First-principles data

1. zirconium tin sulfide (ZrSnS4) (space group Pc): DFT (PBEsol) cell volume (Z = 2) 245.2 Å³